Crystal & Space group & Functional & Formation energy [eV per atom] \\
\hline
Pt3CoAl4 & R3 & PET-OMat-S (machine-learned potential) & -0.9 \\